DFT (r2SCAN) predicts that Ni3Mn3S8 in R-3m has a total spin moment of 7.18 μB/formula unit.
DFT-PBE gives Sr2TaVO6 in C2/m a total spin moment of 0.00 μB/formula unit.
r2SCAN+rVV10 predicts that gratonite Pb9As4S15 has a total spin moment of 0.00 μB/formula unit.
DFT (r2SCAN) predicts that Na6SiO4(O2)2 in P21/m (remark: the magnetic order is undecided) has a total spin moment of 2.00 μB/formula unit.
AM05 predicts that MnAl2TiO6 in R3 (remark: not the ground state) has a total spin moment of 5.0 μB/formula unit.
DFT (r2SCAN) predicts that Rb2KRuF6 in C2/m has a total spin moment of 1.0 μB/formula unit.
r2SCAN+U+rVV10 predicts that Tl2FeCl5 in Cmcm has a total spin moment of 0.00 μB/formula unit.
DFT-PBE gives Mn2FeSn3 in Cmmm a total spin moment of 6.01 μB/formula unit.
r2SCAN+rVV10 gives BiSCl in P3m1 a total spin moment of 0.00 μB/formula unit.
DFT (r2SCAN) gives Mg6Zr2C in R-3m a total spin moment of 0.00 μB/formula unit.
DFT-PBE predicts that V3Ni3As2 in C2 has a total spin moment of 0.00 μB/formula unit.
DFT (r2SCAN) predicts that LiNi in P-6m2 has a total spin moment of 0.00 μB/formula unit.